Computed values

Crystal & Space group & Functional & Volume of the unit cell [Å³] & Number of formula units Z \\
\hline
B4PN3 & Pm-3m & MACE-MPA-0 (machine-learned potential) & 58.35 & 1 \\